DFT results

CrZrTaO6 (space group P42nm, tetragonal) by r²SCAN+U and HSE06 → elastic stiffness C11 285 GPa, elastic stiffness C12 196 GPa, elastic stiffness C13 157 GPa, elastic stiffness C33 462 GPa, elastic stiffness C44 106 GPa, elastic stiffness C66 216 GPa
Rb2Pu3O8(SeO3)2 (space group P-1, triclinic) by r²SCAN+U → saturation magnetization 0.19 T
CrFe4Co (space group P4/mmm, tetragonal) by r2SCAN → ħω_p 4.09 eV, root mean square (RMS) electron velocity on the Fermi surface 3.29 ×10⁵ m/s, product of resistivity and mean free path 10.9 ×10⁻¹⁶ Ω m², lowest plasma frequency ωp 3.49 eV, maximum Drude plasma frequency 4.36 eV, ρ0λ along the best axis 9.43 ×10⁻¹⁶ Ω m²
Lu3B5O12 (space group Pmna), Si on B's site, site 4h at 0 0.46 0.15, in the growth that favours it most by r²SCAN with HSE06 band edges (remark: further charges may be stable) → defect formation energy ΔHD,q (q = +1, EF = EV) -3.40 eV
NiScS2 (space group P3m1, trigonal) by r2SCAN → Ni atomic magnetic moment μ(Ni) 0.66 μB
YAuGe (space group P63mc) by LDA → ΔHf -1.0 eV atom⁻¹
K3CaCr2Cl9 (space group P-3m1, trigonal) by r²SCAN+U+rVV10 → Ca 3d partial density of states at the Fermi level per eV per Ca atom 0.011, Cr 3d partial density of states at the Fermi level per eV per Cr atom 0.30, Cl 3p partial density of states at the Fermi level per eV per Cl atom 0.017
HfSi3C4 (space group P-4m2, tetragonal) by PBEsol (remark: without LO-TO splitting) → highest phonon wavenumber at q = 0 (without LO–TO splitting) 844 1/cm
HfSiO4 (space group I41/amd, tetragonal), point defect Al_{i} by r²SCAN with HSE06 band edges → zero-phonon line energy E_ZPL for capture of a hole by the defect with charge 0 6.20 eV, mean energy of the phonons coupled to hole capture by a centre of charge 0 74 meV, vertical emission energy for radiative hole capture by the 0 state 5.18 eV
CaCu3Al2 (space group Cmmm, orthorhombic) by r2SCAN → L* value 79, CIE a* 1, CIE 1976 b* coordinate 6, CIELAB chroma 6
PtN2 (space group Pa-3, cubic), point defect O_{N}, in equilibrium with the host's decomposition products by r²SCAN with HSE06 band edges → defect formation energy ΔHD,q (q = 0, EF = EV) 1.34 eV, defect formation energy ΔHD,q (q = -1, EF = EV) 3.78 eV
Bi2Cu2ZrO4S2 (space group I4/mmm, tetragonal) by HSE06 → computed bandgap energy 1.3 eV
KCuCdS2 (space group P2/c, monoclinic) by r²SCAN+rVV10 → ΔHf -0.8 eV atom⁻¹
PrPtSn (space group P-62m) by r2SCAN (remark: 4f levels left out) → computed band gap with SOC 0.00 eV
AlGeO3 (space group P-31m, trigonal), point defect V_{O} by HSE06 → ε(+2/+1) − Ev 1.50 eV, Ec − ε(+2/+1) 3.54 eV, ε(+1/0) − Ev 1.75 eV, Ec − ε(+1/0) 3.29 eV
Y6BiAs3S2 (space group C2/m, monoclinic) by r2SCAN → reflectance at a wavelength of 450 nm 32 %, reflectance at a wavelength of 550 nm 27 %, reflectance at a wavelength of 633 nm 24 %, reflectance at a wavelength of 650 nm 24 %
HfRhZn3 (space group P21/m, monoclinic) by r2SCAN → electronic density of states at the Fermi level N(EF) 0.24 per eV per atom
Mo5Sn (space group Cmmm, orthorhombic), at the lattice parameters of Ta5Sn by SOGGA → computed bandgap energy 0.0 eV
SbIr7 (space group Fm-3m, cubic) by SevenNet-0 (machine-learned potential) → average volume per atom 15 Å^3/atom
CaMoO4(001) [I41/a]/Si(110) [Fd-3m] interface, fit 3 by r²SCAN+rVV10 → W_sep 1.25 J/m^2, shortest distance across the interface 1.70 Å, interfacial dipole -0.784 eV
Ti3AlC(100) [Pm-3m]/BP(110) [F-43m] interface by r²SCAN+rVV10 (remark: this method failed a lab check: work of separation) → W_sep 2.56 J/m^2
Ca3Y3Ni4 (space group Amm2, orthorhombic) by r2SCAN → L* value 79, CIE a* 1, CIE 1976 b* coordinate -1, CIELAB chroma 1
GaB2As3 (space group P3m1, trigonal) by PBEsol → average volume per atom 16 Å^3/atom
low-temperature Mn4Al11 by r2SCAN → manganese 3d occupation number per atom 6.0, occupied Mn 3d band center relative to the Fermi level -2.09 eV, aluminum 3p occupation number per atom 2.2, occupied Al 3p band center relative to the Fermi level -4.16 eV